orthorhombic AgInS2, temperature: 600, bands: hse06, carriers: holes, doping: 19 by strained cells' stresses (r2SCAN+rVV10) -> input longitudinal modulus for the AMSET calculation 80 GPa